Computed values

* V₄Fe₃Co (P4/mmm), Va_Co× defect, 32-atom cell: r²SCAN (remark: doubtful) density of states within about 0.4 eV of the Fermi level 0.932 states/eV per atom, spin polarisation near the Fermi level 33.14 %, net spin moment of the cell 16.12 μB, largest spin moment on one atom 2.385 μB
* In₂SnGeGa₂Te₆ (Amm2): GGA-PBEsol density of states within about 0.4 eV of the Fermi level 0.416 states/eV per atom, highest zone-centre vibration of the computed cell 130.7 cm⁻¹, energy of mixing from InGeGaTe3 and InSnGaTe3 in the I4mm structure 4.177 meV/atom
* Mn₂FeAl₃ (P4/mmm): PBEsol+SOC density of states within about 0.4 eV of the Fermi level 0.875 states/eV per atom, largest spin moment on one atom 2.065 μB, largest orbital moment on one atom, in size 0.045 μB
* Pd₂Sn₃Pb (Pn-3m): SCAN+rVV10 (remark: doubtful) density of states within about 0.4 eV of the Fermi level 0.387 states/eV per atom
* FeNi₆ (I4/mmm), Li_Ni defect (site 3 of 3), 3.33% Li: GGA-PBEsol density of states within about 0.4 eV of the Fermi level 1.290 states/eV per atom, spin polarisation near the Fermi level -52.86 %, net spin moment of the cell 29.89 μB, largest spin moment on one atom 2.563 μB
* ReSnTeS₂Se (Cm): rVV10 density of states within about 0.4 eV of the Fermi level 0.406 states/eV per atom
* CaCu₇O₁₂ (Im-3), Vac_O× defect, 40-atom cell: r²SCAN density of states within about 0.4 eV of the Fermi level 0.429 states/eV per atom
* Zr2Fe3Ge (P63/mmc), Si substituting for Ge, 1 in 6: r²SCAN density of states within about 0.4 eV of the Fermi level 0.496 states/eV per atom, spin polarisation near the Fermi level -3.23 %, net spin moment of the cell 27.49 μB, largest spin moment on one atom 2.351 μB
* Mn₂Co₄AlGe (P4/mmm), 1 + 1 superlattice: WC density of states within about 0.4 eV of the Fermi level 0.470 states/eV per atom, spin polarisation near the Fermi level 74.75 %, largest spin moment on one atom 2.724 μB, magnetocrystalline anisotropy (positive for an easy axis) 0.003 meV/atom, magnetocrystalline anisotropy per volume (positive for an easy axis) 0.035 MJ/m³, orbital moment of the most magnetic element 0.026 μB
* Sr₂Rh₂GeSi (P4mm), Vac_Sr× defect (next to 4 Rh and 4 Si), 24-atom cell: r²SCAN+rVV10 density of states within about 0.4 eV of the Fermi level 0.508 states/eV per atom
* In₄Au₃SnBi (P3m1), Pb_In defect (site 2 of 4), 1 in 16: HISS density of states within about 0.4 eV of the Fermi level 0.294 states/eV per atom
* Ti₂Nb₄Ni₅Ru (I4mm): optB86b-vdW density of states within about 0.4 eV of the Fermi level 0.939 states/eV per atom